Computed values

According to PBEsol+DMFT, HfPtNi4 (space group F-43m) has a Sommerfeld coefficient of 20.232 mJ/(mol K²).